intermetallic WFe2Pt9 [P4/mmm] | r2SCAN meta-GGA | energy above hull 25 meV/atom | cohesive energy 5.98 eV/atom | states at Fermi level 0.67 per eV per atom | unenhanced Sommerfeld coefficient 18.8 mJ/(mol K²) | density 19.05 g/cm³ | formation energy with spin-orbit coupling -0.256 eV/atom